DFT results

Formula & Symmetry & System & experiment & Functional & Remark & Result \\
\hline
B6Fe2Gd5 & R-3m, No. 166 & - & - & r²SCAN & - & density 7.86 g/cm³ \\
BiCaO5V & Pbca, No. 61 & - & - & HSE & - & electronic permittivity 3.94; refractive index 1.99; birefringence 0.047; reflectance below the gap 0.109; electronic polarisability 14.0 Å³ per formula unit \\
LuPdSn & P-62m, No. 189 & - & - & r²SCAN & - & interband ε2 (0.5 eV) 18; interband ε2 (0.75 eV) 7.9; interband ε2 (1 eV) 19; interband ε2 (1.25 eV) 37; interband ε2 (1.5 eV) 30; interband ε2 (2 eV) 18 \\
Hf2PdCu2 & I4/mmm & - & - & r²SCAN & - & lowest optical phonon at the zone centre (negative if imaginary) 70.95 cm⁻¹ \\
Al5Fe6Mo & Cmmm, No. 65 & - & - & r²SCAN & - & theoretical band gap 0.00 eV \\
CoIrPt6 & I4/mmm & 193Ir Mössbauer spectrum & - & r²SCAN & - & isomer shift against Ir metal (Ir) -0.20 mm/s \\
Co2MoW & Cmmm, No. 65 & - & - & MACE-MPA-0 (machine-learned potential) & - & lowest optical phonon at the zone centre (negative if imaginary) 61.51 cm⁻¹ \\
As2Cu3O8 & P-1, No. 2 & - & - & r²SCAN shifted to the HSE06 gap & - & onset of direct absorption at 1 per μm 4.00 eV; theoretical onset above band gap 0.04 eV; onset of direct absorption at 10 per μm 4.07 eV; direct absorption at 589 nm 0.00 per μm; efficiency of an ideal solar cell 0.5 μm thick by direct absorption 0.0 % \\
Zn(OH)2 & P212121 & - & density 3.1 g/cm³ & r²SCAN & - & energy above hull 0.0 meV/atom; cohesive energy 3.65 eV/atom; density 3.15 g/cm³ \\
CaMg3GeN4 & Cm & Ge vacancy & - & r²SCAN with HSE06 band edges & - & unpaired electrons (charge +2) 0.00; unpaired electrons (charge 0) 0.00; unpaired electrons (charge -3) 1; unpaired electrons (charge -4) 0.00 \\
Cl3Li2Na & I4/mmm, No. 139 & - & - & r²SCAN shifted to the HSE06 gap & - & refractive index at long wavelengths 1.66; electronic permittivity 2.74; refractive index at 589 nm 1.68; birefringence at long wavelengths 0.001; birefringence at 589 nm 0.001; Abbe number 50 \\
A15 W(100)/Ag2BaSnS4(001) interface & - & - & - & r²SCAN+rVV10 & - & shortest distance across 2.39 Å; interface dipole 0.584 eV \\
Zr2O & Pnnm & - & - & r²SCAN & metallic, and in good metals electrons carry most of the heat & electronic thermal conductivity by Wiedemann Franz at 300 K 21 W/(m K); bulk over shear modulus 1.61; longitudinal sound speed 6.60 km/s; transverse sound speed 3.85 km/s; mean sound speed 4.27 km/s; Debye temperature 505 K; minimum lattice thermal conductivity 1.3 W/(m K) \\
AgCuY2 & P4/mmm, No. 123 & - & - & PET-MAD-S 1.6 (machine-learned potential) & - & lowest optical phonon at the zone centre (negative if imaginary) 52.46 cm⁻¹ \\
P-3m1 CaCd2As2(0001) on I4/mmm Rb2CaH4(001) & - & - & - & r²SCAN+rVV10 & - & work of separation 0.49 J/m²; shortest distance across 2.03 Å; interface dipole 2.78 eV \\
Ga3AsTeSe2 & Cm & - & - & r²SCAN+rVV10 & - & electron effective mass 0.12 electron masses \\
Sm3(BO3)S3 & P-1 & - & - & r²SCAN & - & nearest neighbours (B–O) 1.37 Å; nearest neighbours (Sm–O) 2.30 Å; nearest neighbours (Sm–S) 2.80 Å \\
C6H3Cl2OTl & P2_1/c, No. 14 & - & - & r²SCAN+rVV10 & - & bulk over shear modulus 2.57; longitudinal sound speed 2.51 km/s; transverse sound speed 1.27 km/s; mean sound speed 1.43 km/s; Debye temperature 176 K; minimum lattice thermal conductivity 0.48 W/(m K) \\
Ge4Li10O16Zn3 & P1, No. 1 & - & - & r²SCAN & - & energy above hull 14 meV/atom; cohesive energy 4.52 eV/atom; density 3.82 g/cm³ \\
Cs2F7Hg2 & P-1, No. 2 & - & - & r²SCAN shifted to the HSE06 gap & - & refractive index at 589 nm (at 19° from c) 0.65; refractive index at 589 nm (at 6° from a) 1.54; refractive index at 589 nm (nearly perpendicular to the ac plane) 1.94 \\
CsFeMn2O6 & C2/m, No. 12 & - & - & r²SCAN+U & - & shear modulus 31 GPa; Young's modulus 80 GPa \\
YBO3(100)/HfSiO4(101) heterointerface & - & - & - & r²SCAN+rVV10 with HSE06 band edges & - & valence offset (film less substrate) 0.22 eV; conduction offset (film less substrate) 0.05 eV \\
CdCoTb4 & F-43m, No. 216 & - & - & r²SCAN & - & absorption of a small sphere in water (400 to 700 nm) 14 μm²/μm³; absorption of a small sphere in water (700 to 1350 nm) 5.1 μm²/μm³ \\
AgFe2Pt8 & C2/m, No. 12 & - & - & r²SCAN & - & magnetic moment 0.84 μB per atom \\